First-principles data

r²SCAN gives FeY3C3 in Cmcm, #63 a cell volume V (28 atoms) of 444.1 Å³. r2SCAN0 predicts that Ba7Sr8VO16 in R-3m has a volume of the conventional unit cell (hexagonal axes, 96 atoms) of 1747 Å³.